Calculated properties

r2SCAN gives LuAuGe (space group P63mc, No. 186) an unscreened plasma frequency of 1.33 eV, an rms Fermi velocity ⟨v_F²⟩^(1/2) of 3.42 ×10⁵ m/s, an interconnect figure of merit ρλ of 123 ×10⁻¹⁶ Ω m², a minimum plasma energy ħω_p of 0.97 eV, a Drude plasma energy (maximum over directions) of 1.47 eV and a ρλ product along the best axis of 104 ×10⁻¹⁶ Ω m².
vdW-DF2 gives TlAgTe2 (space group I-4m2, No. 119) a calculated bandgap of 0.00 eV. As measured, TlAgTe2 (phase not stated) has a band gap of 0.6 eV.
dielectric-dependent PBE0 gives 4H-SiC covered by a-Be2Nb2O7 (remark: a learned potential made the glass) a calculated Eg of the dielectric of 5.557 eV.
Boltzmann equation in the hybrid HSE06 predicts that CaBe2Te3 (space group Cc, No. 9) (temperature: 300) has a direction-averaged lattice thermal conductivity κ_lat at 300 K from the HSE06 phonon BTE of 2.56 W/m-K, a lattice thermal conductivity along the least conductive direction at 300 K (BTE, HSE06) of 2.28 W/m-K, a κL anisotropy (max/min) at 300 K from the HSE06 phonon BTE of 1.31, a mean relative phonon linewidth at 300 K (BTE, HSE06) of 1.67 % and a κC/(κP + κC) at 300 K (phonon BTE, HSE06) of 3.49 %.
r2SCAN gives BiPtScO6 (space group P42nm, No. 102) (evaluated at temperature T = 600 K) a phonon frequency at 50% of cumulative κ_lat (grain size 100 nm) of 74 cm^-1 and a phonon frequency at 90% of cumulative κ_lat (grain size 100 nm) of 174 cm^-1.
r2SCAN+rVV10 predicts that P42/mnm SnO2(100) on P-3m1 ThCu2P2(10-11) has a work per unit area to separate the interface into two free surfaces of 1.29 J m-2, a shortest film–substrate distance of 2.04 Å and an interfacial dipole of 2.16 eV.
r2SCAN predicts that Li-exchanged natrolite (Li2Al2Si3O10·2H2O) has a B/G of 1.78, a longitudinal speed of sound of 5.90 km/s, a shear-wave speed cs of 3.34 km/s, a mean sound velocity vm of 3.72 km/s, a Debye temperature of 491 K and a minimum lattice contribution to the thermal conductivity of 1.4 W/m-K.
PBEsol+DMFT predicts that RbCrF6 (space group R-3, No. 148) (-3.6% (0001) biaxial strain, out-of-plane dimension fixed) has a largest lasting magnetic moment of any d shell in the paramagnetic regime of 0.995 Bohr magnetons and a largest instantaneous d-shell moment m_inst of 1.662 Bohr magnetons.